We ran r²SCAN+rVV10 shifted to the HSE06 gap on ZnInAlTe4 in I-4 and found that its computed excess of the optical onset over the energy gap is 0.32 eV, its direct absorption edge (α = 10 μm⁻¹) is 2.64 eV, its direct absorption coefficient at 589 nm is 0.00 per μm and its ideal solar conversion efficiency of a 0.5 micron thick PV cell without phonon-assisted absorption is 14.9 %.
When orthorhombic perovskite barium hafnium sulfide is calculated with r²SCAN shifted to the HSE06 gap, the computed excess of the optical onset over the energy gap is 0.84 eV, the direct absorption edge (α = 10 μm⁻¹) is 3.48 eV, the direct absorption coefficient at 589 nm is 0.30 per μm and the ideal solar conversion efficiency of a 0.5 micron thick PV cell without phonon-assisted absorption is 11.6 %.
When Tl3Tb2DyTe6 in No. 12 is calculated with r²SCAN+rVV10 shifted to the HSE06 gap (remark: 4f levels left out), the computed excess of the optical onset over the energy gap is 1.37 eV, the direct absorption edge (α = 10 μm⁻¹) is 2.82 eV, the direct absorption coefficient at 589 nm is 0.095 per μm and the ideal solar conversion efficiency of a 0.5 micron thick PV cell without phonon-assisted absorption is 5.3 %.
When Li2PtI6 in No. 148 is calculated with r²SCAN shifted to the HSE06 gap + spin-orbit coupling, the computed excess of the optical onset over the energy gap is 0.37 eV, the direct absorption edge (α = 10 μm⁻¹) is 1.92 eV, the direct absorption coefficient at 589 nm is 25 per μm and the ideal solar conversion efficiency of a 0.5 micron thick PV cell without phonon-assisted absorption is 19.6 %.
When Ra3Bi2O6 in No. 139 is calculated with r²SCAN shifted to the HSE06 gap + spin-orbit coupling, the computed excess of the optical onset over the energy gap is 0.28 eV, the direct absorption edge (α = 10 μm⁻¹) is 2.59 eV, the direct absorption coefficient at 589 nm is 4.3 per μm and the ideal solar conversion efficiency of a 0.5 micron thick PV cell without phonon-assisted absorption is 24.3 %.
When TlMnO3 in No. 15 is calculated with r²SCAN+U shifted to the HSE06 gap, the computed excess of the optical onset over the energy gap is 0.22 eV, the direct absorption edge (α = 10 μm⁻¹) is 2.28 eV, the direct absorption coefficient at 589 nm is 4.0 per μm and the ideal solar conversion efficiency of a 0.5 micron thick PV cell without phonon-assisted absorption is 25.4 %.
When CsBiMgTe3 in No. 11 is calculated with r²SCAN+rVV10 shifted to the HSE06 gap, the computed excess of the optical onset over the energy gap is 0.27 eV, the direct absorption edge (α = 10 μm⁻¹) is 2.45 eV, the direct absorption coefficient at 589 nm is 0.00 per μm and the ideal solar conversion efficiency of a 0.5 micron thick PV cell without phonon-assisted absorption is 15.0 %.
We ran r²SCAN shifted to the HSE06 gap + spin-orbit coupling on Sr8AgBi5 in No. 82 and found that its computed excess of the optical onset over the energy gap is 0.13 eV, its direct absorption edge (α = 10 μm⁻¹) is 1.15 eV, its direct absorption coefficient at 589 nm is 32 per μm and its ideal solar conversion efficiency of a 0.5 micron thick PV cell without phonon-assisted absorption is 25.3 %.
We ran r²SCAN+rVV10 shifted to the HSE06 gap on SrErCuTe3 in No. 63 (remark: 4f levels left out) and found that its computed excess of the optical onset over the energy gap is 0.69 eV, its direct absorption edge (α = 10 μm⁻¹) is 2.95 eV, its direct absorption coefficient at 589 nm is 2.0 per μm and its ideal solar conversion efficiency of a 0.5 micron thick PV cell without phonon-assisted absorption is 17.0 %.
We ran r²SCAN+rVV10 shifted to the HSE06 gap on BaAg2SiSe2S2 in No. 42 and found that its computed excess of the optical onset over the energy gap is 1.25 eV, its direct absorption edge (α = 10 μm⁻¹) is 3.34 eV, its direct absorption coefficient at 589 nm is 0.00 per μm and its ideal solar conversion efficiency of a 0.5 micron thick PV cell without phonon-assisted absorption is 3.7 %.
When BaInSb in No. 8 is calculated with r²SCAN+rVV10 shifted to the HSE06 gap, the computed excess of the optical onset over the energy gap is 0.41 eV, the direct absorption edge (α = 10 μm⁻¹) is 1.09 eV, the direct absorption coefficient at 589 nm is 47 per μm and the ideal solar conversion efficiency of a 0.5 micron thick PV cell without phonon-assisted absorption is 12.5 %.
We ran r²SCAN+rVV10 shifted to the HSE06 gap on YIn2PuSe4 in No. 10 and found that its computed excess of the optical onset over the energy gap is 0.29 eV, its direct absorption edge (α = 10 μm⁻¹) is 1.80 eV, its direct absorption coefficient at 589 nm is 6.6 per μm and its ideal solar conversion efficiency of a 0.5 micron thick PV cell without phonon-assisted absorption is 24.9 %.
When Mn3Cr(PO4)6 in No. 146 is calculated with r²SCAN+U shifted to the HSE06 gap, the computed excess of the optical onset over the energy gap is 0.01 eV, the direct absorption edge (α = 10 μm⁻¹) is 1.14 eV, the direct absorption coefficient at 589 nm is 13 per μm and the ideal solar conversion efficiency of a 0.5 micron thick PV cell without phonon-assisted absorption is 31.6 %.
We ran r²SCAN shifted to the HSE06 gap on HfTi2Ni4Sb4 in No. 121 and found that its computed excess of the optical onset over the energy gap is 0.57 eV, its direct absorption edge (α = 10 μm⁻¹) is 1.69 eV, its direct absorption coefficient at 589 nm is 57 per μm and its ideal solar conversion efficiency of a 0.5 micron thick PV cell without phonon-assisted absorption is 16.8 %.
When Sc7V9O24 in No. 1 is calculated with r²SCAN+U shifted to the HSE06 gap, the computed excess of the optical onset over the energy gap is 0.05 eV, the direct absorption edge (α = 10 μm⁻¹) is 5.03 eV, the direct absorption coefficient at 589 nm is 0.00 per μm and the ideal solar conversion efficiency of a 0.5 micron thick PV cell without phonon-assisted absorption is 10.4 %.
We ran r²SCAN+rVV10 shifted to the HSE06 gap on Cs2TeI4Cl2 in No. 139 and found that its computed excess of the optical onset over the energy gap is 0.48 eV, its direct absorption edge (α = 10 μm⁻¹) is 2.44 eV, its direct absorption coefficient at 589 nm is 0.00 per μm and its ideal solar conversion efficiency of a 0.5 micron thick PV cell without phonon-assisted absorption is 11.1 %.